Simulation summary

Within DFT-HSE06, VGdO4 [P4/nbm, tetragonal] (under uniaxial strain of -1% in the [110] direction) is found to have a lowest q = 0 optical phonon frequency ν_opt (minus sign if imaginary) of 103.7 cm⁻¹.
Within DFT-HSE06, AuHf5 [P4/mmm, tetragonal] is found to have a lowest q = 0 optical phonon frequency ν_opt (minus sign if imaginary) of 60.14 cm⁻¹.
Within DFT-r2SCAN, Pt3Cu4Au [I4/mmm] is found to have an unscreened Drude plasma energy of 5.29 eV, a lowest principal unscreened plasma frequency of 4.95 eV, a plasmonic quality factor −ε1/ε2 at 633 nm of 0.54, a solar absorptance αs (opaque) of 32 %, a visible light transmission (VLT) through a 10 nm film of 26 % and a width of the hyperbolic region of 0.00 eV.
ZnPt2V [I4/mmm, tetragonal] was studied in DFT-r2SCAN, where its formation energy per atom equals -0.6 eV per atom.
PdK2S2 [Immm, orthorhombic] was studied in r²SCAN+D3(BJ) (remark: without LO-TO splitting), where its ω_max(Γ) equals 328 cm⁻¹.
Ti5C4H [I4/m, tetragonal] was studied in DFT-r2SCAN, where its ρ(300 K) for 8 nm × 8 nm wire from r2SCAN equals 39.3 uOhm cm.
Al3ZnPd4 [R-3m, rhombohedral] was studied in DFT-r2SCAN, where its volume per atom equals 14 Å3/atom.
MgNa4Si2Se6 [C2, monoclinic] was studied in DFT-r2SCAN, where its Vzz(Mg) equals 0.23 ×10²¹ V/m², its EFG asymmetry parameter η at the Mg site equals 0.43, its abs(CQ) for Mg equals 1.10 MHz, its position of the highest-frequency peak in the magnesium NQR spectrum equals 0.319 MHz, its Vzz(Si) equals -3.32 ×10²¹ V/m² and its EFG asymmetry parameter η at the Si site equals 0.07.
Within HSE12, PbSi7C3Ge5 [R3m, rhombohedral] (under 8 GPa) is found to have a volume per atom of 17 Å3/atom.
Ca2(O2)Br3 [C2/m] was studied in r²SCAN+rVV10, where its average Bader volume of Ca equals 13.4 Å³, its average Bader volume of O equals 14.4 Å³ and its average Bader volume of Br equals 36.1 Å³.
Within r²SCAN+rVV10 and r²SCAN, Ga2Te2Se [Cc, monoclinic] (remark: signs depend on the cell's orientation) is found to have an e31 component of the piezoelectric stress tensor of 0.02 C/m², an e32 component of the piezoelectric stress tensor of -0.04 C/m², an e33 component of the piezoelectric stress tensor of 0.25 C/m² and an e35 component of the piezoelectric stress tensor of -0.02 C/m².
Within DFT-r2SCAN, ZnY4SeS2 [P2/m, monoclinic] is found to have a width of the hyperbolic region of 0.00 eV and a mean imaginary dielectric constant ε₂ due to interband transitions at wavelengths of 800 to 2500 nm of 24.
LaLiSiO4 [P21/c, monoclinic] was studied in DFT-HSE06, where its calculated band gap equals 6.4 eV.
EuSrH2Cl2 [P4mm, tetragonal] was studied in DFT-r2SCAN, where its bulk modulus divided by modulus of rigidity equals 1.60, its vl equals 4.22 km s⁻¹, its transverse wave speed cT equals 2.46 km s⁻¹, its average acoustic velocity equals 2.73 km s⁻¹, its ΘD equals 304 K and its amorphous limit of the lattice thermal conductivity equals 0.71 W m-1 K-1.
Fe2Zr5 [C2/c, monoclinic] was studied in DFT-r2SCAN, where its volume per atom equals 20 Å3/atom.
Within DFT-r2SCAN, a neutral vacancy on the gold sublattice (V_Au) (site 2 of 5) in Ag3Au12Mn [P4/mmm, tetragonal] (cell size N_atoms = 32) (remark: doubtful) is found to have an electronic density of states near the Fermi level (within about 0.4 eV) of 0.315 states/eV per atom.
Within r²SCAN+rVV10, Bi5AgSe8 [F-43m, cubic] is found to have a high-frequency edge of the phonon DOS of 191 cm⁻¹, an average phonon frequency of 97 cm⁻¹, a Debye temperature from the mean phonon frequency of 186 K, a largest gap in the vibrational density of states (VDOS) of 8 cm⁻¹, a vibrational energy at 0 K of 18.1 meV atom⁻¹ and a specific heat cv at 298 K of 0.191 kJ/(kg K).
C6H9N3S3 [P63/m, hexagonal] was studied in DFT-HSE06, where its calculated min. direct gap equals 4.00 eV and its calculated energy gap including spin-orbit interaction equals 4.00 eV.
Within r²SCAN+rVV10, Ge(110) on a Sr3GeO(100) substrate is found to have a work of separation W_sep of 1.62 J/m2, a shortest interatomic distance across the interface of 2.34 angstrom and a potential step due to the interface dipole of 2.58 eV.
YSc3Zn2 [Pmc21] was studied in DFT-r2SCAN, where its interband ε2 at 0.5 eV equals 50, its interband ε2 at 0.75 eV equals 49, its interband ε2 at 1 eV equals 45, its interband ε2 at 1.25 eV equals 34, its interband ε2 at 1.5 eV equals 28 and its interband ε2 at 2 eV equals 17.
ordered InP0.5Sb0.5 [I-42d, tetragonal] was studied in PET-OMat-S (machine-learned potential), where its incompressibility equals 46 GPa.
Within OFR2, AuPt4 [R-3m, rhombohedral] is found to have a volume per atom of 15 Å3/atom.
Within DFT-r2SCAN, Ga5Ni3Zr2 [Cmc21, orthorhombic] is found to have a DOS(EF) of 0.36 per eV per atom.
Within r²SCAN + SOC, Ti2FeRh [Fm-3m] is found to have a Ti orbital moment for magnetization along the a axis of -0.012 Bohr magnetons, a Fe orbital moment for magnetization along the a axis of 0.019 Bohr magnetons and a Rh orbital moment for magnetization along the a axis of 0.018 Bohr magnetons.
SnPdYb [Pnma, orthorhombic] was studied in DFT-r2SCAN, where its width of the hyperbolic region equals 0.00 eV and its mean imaginary dielectric constant ε₂ due to interband transitions at wavelengths of 800 to 2500 nm equals 37.
BaSi/O-terminated diamond(100) was studied in r²SCAN with HSE06 band edges (remark: this method failed its lab check), where its Ec − EF at the interface equals 3.74 eV and its EF − Ev at the interface equals 1.56 eV.
Within DFT-r2SCAN, Fe2GaSi [P4/mmm] is found to have a C11 of 369 GPa, a C12 of 179 GPa, a C13 of 168 GPa, a C33 of 352 GPa, a C44 of 149 GPa and a C66 of 143 GPa.
Within r²SCAN+rVV10 with HSE06 band edges, the 4H SiC(10-10)/RuP2(001) heterojunction is found to have a band offset VBM(SiC) − VBM(RuP2) of -0.91 eV and a band offset CBM(SiC) − CBM(RuP2) of 1.19 eV.
Within DFT-r2SCAN, ZnPt2Pd [Cmmm, orthorhombic] is found to have a 4d-projected local density of states at the Fermi level per eV per palladium atom of 0.97, a 5d-projected local density of states at the Fermi level per eV per platinum atom of 0.81 and a 3d-projected local density of states at the Fermi level per eV per zinc atom of 0.007.
Within HSE06 + SOC, wurtzite-stannite CdCu2GeS4 is found to have an undoped Seebeck coefficient at 900 K in the density-of-states scattering model of -931 μV K⁻¹.
Within AMSET without the carriers' screening of phonons (r²SCAN's bands fitted to HSE06's, with spin-orbit coupling), ordered Bi2Se1.5S1.5 [Pmc21, orthorhombic] is found to have an n-type carrier mobility at room temperature computed with AMSET of 24 cm²/(V s), an AMSET-calculated power factor (PF) at room temperature, maximised over electron concentration of 4.4 μW/(cm K²), an AMSET thermopower at n = 10¹⁹ cm⁻³ and T = 300 K of -286 μV K⁻¹, a peak n-type ZT at room temperature with an assumed lattice thermal conductivity of 0.12, a μe (AMSET, 300 K, second-best axis) of 23 cm²/(V s) and an inverse electron lifetime due to polar phonons in the impurity-free crystal at room temperature of 117.3 per ps.
Ti2Ir6B [Fm-3m] was studied in OFR2, where its electronic density of states near the Fermi level (within about 0.4 eV) equals 0.388 states/eV per atom.